Computed values

r2SCAN meta-GGA gives HfMoAs4 (Cm) an elastic constant (C11) of 312 GPa, an elastic constant (C12) of 50.1 GPa, an elastic constant (C13) of 68.8 GPa, an elastic constant (C22) of 217 GPa, an elastic constant (C23) of 76.3 GPa and an elastic constant (C33) of 240 GPa.
r2SCAN meta-GGA predicts that MgNiSi₂ (#11) has an elastic constant (C44) of 89.3 GPa, an elastic constant (C55) of 15.4 GPa, an elastic constant (C66) of 47.9 GPa, an elastic constant (C15) of 3.9 GPa, an elastic constant (C25) of 11.0 GPa and an elastic constant (C35) of 13.0 GPa.
r2SCAN meta-GGA gives BaYb₂O₄ (#62) an elastic constant (C11) of 201 GPa, an elastic constant (C12) of 71.9 GPa, an elastic constant (C13) of 89.2 GPa, an elastic constant (C22) of 273 GPa, an elastic constant (C23) of 85.2 GPa and an elastic constant (C33) of 212 GPa.
r²SCAN+U gives CaAg₂CrF₈ (#10) an elastic constant (C46) of 4.0 GPa.
r2SCAN meta-GGA predicts that TaSe4 (P4/mcc) has an elastic constant (C11) of 123 GPa, an elastic constant (C12) of 29.0 GPa, an elastic constant (C13) of 12.3 GPa, an elastic constant (C33) of 144 GPa, an elastic constant (C44) of 29.2 GPa and an elastic constant (C66) of 33.3 GPa.
r²SCAN+rVV10 predicts that Cu(O₂)F₂ (#12) has an elastic constant (C44) of 4.0 GPa, an elastic constant (C55) of 10.9 GPa, an elastic constant (C66) of 16.1 GPa, an elastic constant (C15) of 2.6 GPa, an elastic constant (C25) of -1.3 GPa and an elastic constant (C35) of 4.6 GPa.
r2SCAN meta-GGA gives SrGaP (#62) an elastic constant (C11) of 87.3 GPa, an elastic constant (C12) of 24.9 GPa, an elastic constant (C13) of 31.3 GPa, an elastic constant (C22) of 97.8 GPa, an elastic constant (C23) of 33.6 GPa and an elastic constant (C33) of 93.5 GPa.
r2SCAN meta-GGA gives Na3Al(HPO4)(PO4)(OH) (C2/m) an elastic constant (C11) of 118 GPa, an elastic constant (C12) of 39.6 GPa, an elastic constant (C13) of 48.4 GPa, an elastic constant (C22) of 143 GPa, an elastic constant (C23) of 42.0 GPa and an elastic constant (C33) of 87.6 GPa.
r²SCAN+rVV10 gives C6H18N2O6S2Zn (C2/c) an elastic constant (C46) of -1.3 GPa.
r2SCAN meta-GGA predicts that Zr₄CON₂ (#10) has an elastic constant (C11) of 424 GPa, an elastic constant (C12) of 138 GPa, an elastic constant (C13) of 154 GPa, an elastic constant (C22) of 424 GPa, an elastic constant (C23) of 153 GPa and an elastic constant (C33) of 389 GPa.
r²SCAN+rVV10 predicts that K₂Ag₂ZrSe₄ (#21) has an elastic constant (C44) of 3.7 GPa, an elastic constant (C55) of 13.4 GPa and an elastic constant (C66) of 5.7 GPa.
r2SCAN meta-GGA predicts that antiperovskite Dy₃AlC has an elastic constant (C11) of 185 GPa, an elastic constant (C12) of 33.5 GPa and an elastic constant (C44) of 64.4 GPa.
r²SCAN+rVV10 and r²SCAN predicts that ordered Mg₀.₂₅Hg₀.₅Cd₀.₂₅Se (#121) has an elastic constant (C11) of 63.6 GPa, an elastic constant (C12) of 48.3 GPa, an elastic constant (C13) of 47.5 GPa, an elastic constant (C33) of 61.1 GPa, an elastic constant (C44) of 20.6 GPa and an elastic constant (C66) of 21.3 GPa.
r²SCAN+rVV10 predicts that BaTiTe₃ (#194) (remark: elastically unstable) has an elastic constant (C11) of 54.7 GPa, an elastic constant (C12) of 34.3 GPa, an elastic constant (C13) of 21.4 GPa, an elastic constant (C33) of 73.0 GPa and an elastic constant (C44) of -10.3 GPa.
r2SCAN meta-GGA predicts that Pd₃Se₈ (#148) has an elastic constant (C15) of 0.6 GPa.
r²SCAN+rVV10 gives C₁₂H₁₄CoN₄O₆ (#2) an elastic constant (C45) of -8.8 GPa, an elastic constant (C46) of -6.0 GPa and an elastic constant (C56) of 9.0 GPa.
r2SCAN meta-GGA predicts that MnPd₆Pt₅ (#65) has an elastic constant (C44) of 90.3 GPa, an elastic constant (C55) of 88.7 GPa and an elastic constant (C66) of 94.8 GPa.
r²SCAN+rVV10 predicts that NaClO₂·3H₂O (#2) has an elastic constant (C24) of -5.3 GPa, an elastic constant (C25) of 5.4 GPa, an elastic constant (C26) of 2.7 GPa, an elastic constant (C34) of -0.6 GPa, an elastic constant (C35) of 8.1 GPa and an elastic constant (C36) of 4.6 GPa.
r²SCAN+rVV10 predicts that ordered La₂AsTe₀.₅Se₀.₅ (#10) has an elastic constant (C46) of 23.6 GPa.
r²SCAN+rVV10 gives La₄As₃F (#65) an elastic constant (C44) of 28.4 GPa, an elastic constant (C55) of 52.5 GPa and an elastic constant (C66) of 25.4 GPa.
r2SCAN meta-GGA predicts that Sc5CoRh4 (P4/mmm) has an elastic constant (C11) of 242 GPa, an elastic constant (C12) of 91.7 GPa, an elastic constant (C13) of 84.8 GPa, an elastic constant (C33) of 248 GPa, an elastic constant (C44) of 59.0 GPa and an elastic constant (C66) of 60.7 GPa.
r²SCAN+rVV10 predicts that C₁₄H₁₁N₂O₁₁Tb (#2) has an elastic constant (C44) of 7.9 GPa, an elastic constant (C55) of 12.5 GPa, an elastic constant (C66) of 18.5 GPa, an elastic constant (C14) of -4.4 GPa, an elastic constant (C15) of 0.7 GPa and an elastic constant (C16) of -9.2 GPa.
r²SCAN+rVV10 predicts that C₄H₁₄Br₄N₂Pd (#14) has an elastic constant (C46) of -2.2 GPa.
r²SCAN+rVV10 gives ordered La₂PTe₀.₅S₀.₅ (#10) an elastic constant (C46) of 24.0 GPa.
r2SCAN meta-GGA gives BaCdAs₂O₇ (#2) an elastic constant (C44) of 23.2 GPa, an elastic constant (C55) of 32.0 GPa, an elastic constant (C66) of 16.5 GPa, an elastic constant (C14) of -3.8 GPa, an elastic constant (C15) of -1.7 GPa and an elastic constant (C16) of 1.7 GPa.
r²SCAN+U predicts that Y₂CrSbO₇ (#74) has an elastic constant (C11) of 338 GPa, an elastic constant (C12) of 120 GPa, an elastic constant (C13) of 114 GPa, an elastic constant (C22) of 348 GPa, an elastic constant (C23) of 120 GPa and an elastic constant (C33) of 344 GPa.
r2SCAN meta-GGA gives calcium borohydride borate (#36) an elastic constant (C11) of 84.3 GPa, an elastic constant (C12) of 34.0 GPa, an elastic constant (C13) of 33.4 GPa, an elastic constant (C22) of 81.9 GPa, an elastic constant (C23) of 28.1 GPa and an elastic constant (C33) of 91.5 GPa.
r2SCAN meta-GGA predicts that Sr3Pd2Ga9 (Immm) has an elastic constant (C11) of 118 GPa, an elastic constant (C13) of 39.0 GPa, an elastic constant (C23) of 42.3 GPa and an elastic constant (C33) of 127 GPa.
r2SCAN meta-GGA gives LaIrPtGa₅ (#44) an elastic constant (C11) of 162 GPa, an elastic constant (C12) of 84.5 GPa, an elastic constant (C13) of 54.0 GPa, an elastic constant (C22) of 159 GPa, an elastic constant (C23) of 88.2 GPa and an elastic constant (C33) of 159 GPa.
r2SCAN meta-GGA predicts that cesium chlorate (#160) has an elastic constant (C11) of 35.7 GPa, an elastic constant (C12) of 12.3 GPa, an elastic constant (C13) of 12.0 GPa, an elastic constant (C33) of 21.8 GPa, an elastic constant (C44) of 9.8 GPa and an elastic constant (C14) of -2.0 GPa.
r²SCAN+rVV10 gives CuIn₅Te₈ (#111) an elastic constant (C11) of 43.4 GPa, an elastic constant (C12) of 25.0 GPa, an elastic constant (C13) of 24.1 GPa, an elastic constant (C33) of 45.0 GPa, an elastic constant (C44) of 22.1 GPa and an elastic constant (C66) of 23.8 GPa.
r2SCAN meta-GGA gives La₃Zr₂TaN₆ (#12) an elastic constant (C11) of 350 GPa, an elastic constant (C12) of 86.7 GPa, an elastic constant (C13) of 141 GPa, an elastic constant (C22) of 352 GPa, an elastic constant (C23) of 142 GPa and an elastic constant (C33) of 349 GPa.